DFT results

Ba$_2$AlH$_7$ (space group C2/c, no. 15) by r2SCAN meta-GGA -> electron Frohlich coupling 2.57, electron polaron binding 240 meV, hole Frohlich coupling 2.96, hole polaron binding 278 meV